Simulation summary

| Crystal | Symmetry | Method | Result |
|---|---|---|---|
| PbZr2O2 | I4/mmm | DFT (r2SCAN) | volume of the conventional unit cell (Z = 2) 163.2 Å³; volume per atom 16.32 Å³ |
| monoclinic NiCu6 | C2/m | r2SCAN+rVV10 | cell volume V (14 atoms) 155.6 Å³ |